DFT results

r²SCAN+rVV10 gives monoclinic Sr4SiI4 (space group C2/m) (no spin) a heat of formation of -1.5 eV atom⁻¹.
GGA-PBEsol gives trigonal TaVN (space group P3m1) (on the lattice of TaNbN) an in-plane ρ_0 × λ (⊥ c) of 11.88 10⁻¹⁶ Ω m² and a ρλ along the c-axis of 11.75 10⁻¹⁶ Ω m².
GGA-PBE gives ScOs2Ga (space group Fm-3m) a theoretical density of 13.37 g/cm³, an energy relative to the most stable decomposition products of 298 meV per atom, a cohesion energy of 5.96 eV atom⁻¹ and a N(E_F) of 1.15 per eV per atom.
r²SCAN predicts that fcc Ca (space group Fm-3m) (-1% biaxial strain in the (111) plane) has an in-plane ρ_0 × λ (⊥ c) of 12.75 10⁻¹⁶ Ω m², a ρλ along the c-axis of 13.54 10⁻¹⁶ Ω m², an energy difference ΔE with respect to the unstrained lattice of 1.224 meV per atom and a direction-averaged in-plane stress σ_ip (positive for tension) of -0.456 GPa.